r²SCAN run on Sr2ZnN2 in I4/mmm finished: phonon entropy Sph(50 K) = 12.0 J/(mol K), phonon entropy Sph(100 K) = 44.5 J/(mol K), phonon entropy Sph(200 K) = 100.5 J/(mol K), phonon entropy Sph(298 K) = 141.5 J/(mol K), phonon entropy Sph(600 K) = 221.5 J/(mol K), phonon entropy Sph(1000 K) = 283.5 J/(mol K)